Li4MgBr6 [Cc, No. 9] by r²SCAN+rVV10 -> energy above hull (E_hull) 76 meV per atom, cohesive energy Ec 3.22 eV per atom, crystallographic density Dx 3.07 g/cm3
K3Pm2SmTe6 [C2/m] by r²SCAN+rVV10 (remark: 4f levels left out) -> energy above hull (E_hull) 0.0 meV per atom, crystallographic density Dx 5.04 g/cm3, formation energy per atom including spin-orbit coupling -1.660 eV per atom
PbU3O8 [P-1, No. 2] by r²SCAN+U -> energy above hull (E_hull) 9 meV per atom, crystallographic density Dx 10.52 g/cm3
K2Tb2ZrSe6 [C2/m] by r²SCAN+rVV10 (remark: 4f levels left out) -> energy above hull (E_hull) 14 meV per atom, crystallographic density Dx 4.87 g/cm3
C4H10BaN8O6 [P-1, No. 2] by r²SCAN+rVV10 -> energy above hull (E_hull) 249 meV per atom, cohesive energy Ec 4.48 eV per atom, crystallographic density Dx 2.36 g/cm3
Fe11InO16 [Cmcm, No. 63] by r²SCAN+U -> energy above hull (E_hull) 12 meV per atom, crystallographic density Dx 5.31 g/cm3
Cs3NaAg2F9 [P-3m1] by r2SCAN -> energy above hull (E_hull) 16 meV per atom, cohesive energy Ec 3.38 eV per atom, crystallographic density Dx 5.20 g/cm3
La2CdO2S2 [P42/nmc, No. 137] by r2SCAN -> energy above hull (E_hull) 26 meV per atom, cohesive energy Ec 5.61 eV per atom, crystallographic density Dx 5.56 g/cm3
KYSnBr6 [P-31c, No. 163] by r²SCAN+rVV10 -> energy above hull (E_hull) 26 meV per atom, cohesive energy Ec 3.62 eV per atom, crystallographic density Dx 3.71 g/cm3, formation energy per atom including spin-orbit coupling -1.656 eV per atom
CNAS (Ca3Al3NbSi2O14) by r2SCAN -> energy above hull (E_hull) 17 meV per atom, cohesive energy Ec 6.42 eV per atom, crystallographic density Dx 3.49 g/cm3
TlHgAlF6 [Imma, No. 74] by r2SCAN -> energy above hull (E_hull) 4 meV per atom, cohesive energy Ec 3.98 eV per atom, crystallographic density Dx 6.74 g/cm3, formation energy per atom including spin-orbit coupling -2.679 eV per atom
Mg(NO3)2 [Pa-3] by r2SCAN -> energy above hull (E_hull) 0.0 meV per atom, cohesive energy Ec 4.09 eV per atom, crystallographic density Dx 2.29 g/cm3; vs measured: density 2.3 g/cm³ (cubic, 298 K)
CsScBr4 [C2/c, No. 15] by r²SCAN+rVV10 -> energy above hull (E_hull) 73 meV per atom, cohesive energy Ec 3.80 eV per atom, crystallographic density Dx 3.80 g/cm3
Rb2LiPdF6 [I4/mmm, No. 139] by r2SCAN -> energy above hull (E_hull) 13 meV per atom, cohesive energy Ec 3.75 eV per atom, crystallographic density Dx 4.63 g/cm3
LiCrO3F [C2/m] by r2SCAN -> energy above hull (E_hull) 52 meV per atom, cohesive energy Ec 4.53 eV per atom, crystallographic density Dx 2.56 g/cm3
TlCrPa2O8 [Cmmm] by r2SCAN -> energy above hull (E_hull) 144 meV per atom, cohesive energy Ec 6.24 eV per atom, crystallographic density Dx 8.55 g/cm3, formation energy per atom including spin-orbit coupling -2.834 eV per atom
Zn2GeO4 [P4122, No. 91] by r2SCAN -> energy above hull (E_hull) 0.0 meV per atom, cohesive energy Ec 4.35 eV per atom, crystallographic density Dx 6.11 g/cm3; vs measured: Zn2GeO4 (hexagonal, R-3): density 4.82 g/cm³
KTlHg2Cl6 [C2/c, No. 15] by r²SCAN+rVV10 -> energy above hull (E_hull) 42 meV per atom, cohesive energy Ec 2.46 eV per atom, crystallographic density Dx 5.02 g/cm3, formation energy per atom including spin-orbit coupling -1.177 eV per atom
Cs2MgF4 [I4/mmm, No. 139] by r2SCAN -> energy above hull (E_hull) 3 meV per atom, cohesive energy Ec 4.28 eV per atom, crystallographic density Dx 4.72 g/cm3
KCoAsO4 [R-3, No. 148] by r²SCAN+U -> energy above hull (E_hull) 0.0 meV per atom, crystallographic density Dx 3.73 g/cm3
CuSeO3 [P21/c, No. 14] by r²SCAN+U -> energy above hull (E_hull) 0.0 meV per atom, crystallographic density Dx 4.69 g/cm3
InZrCl5 [C2/c, No. 15] by r²SCAN+rVV10 -> energy above hull (E_hull) 70 meV per atom, cohesive energy Ec 3.96 eV per atom, crystallographic density Dx 3.25 g/cm3
Na2Mg2WO6 [C2/m, No. 12] by r2SCAN -> energy above hull (E_hull) 74 meV per atom, cohesive energy Ec 5.28 eV per atom, crystallographic density Dx 4.84 g/cm3, formation energy per atom including spin-orbit coupling -2.491 eV per atom
NaLi3Ce2Se6 [C2/m, No. 12] by r2SCAN -> energy above hull (E_hull) 60 meV per atom, cohesive energy Ec 4.03 eV per atom, crystallographic density Dx 4.63 g/cm3